* K₂SnWO₆ (No. 225): PET-MAD-S 1.6 (machine-learned potential) unit-cell volume (40 atoms) 506.5 Å³
* Li2TiMoO6 (R3): AM05 cell volume V (hexagonal axes) 317.3 Å³, number of atoms in the cell 30, volume per atom 10.58 Å³
* Ni₂AgGe (No. 225): DFT (PBEsol) unit cell volume (Z = 4) 203.4 Å³, volume per atom 12.71 Å³
* rhombohedral RbGeI₃ (No. 160): DFT (r2SCAN) unit-cell volume (hexagonal axes) 649.6 Å³, number of formula units Z 3, volume per atom 43.31 Å³
* La₂FeScO₆ (No. 148): DFT (PBE) conventional cell volume (hexagonal axes) 376.6 Å³, number of atoms in the cell 30
* La2PdGa (P4/mmm): DFT (r2SCAN) volume of the conventional unit cell (4 atoms) 103.2 Å³
* Rb₄NaInLi₂Te₄ (No. 121): PET-OMat-S (machine-learned potential) cell volume (24 atoms) 899.0 Å³
* ordered AlP₀.₅Sb₀.₅ (No. 156): vdW-DF-C09 conventional cell volume (4 atoms) 100.1 Å³, volume per atom 25.03 Å³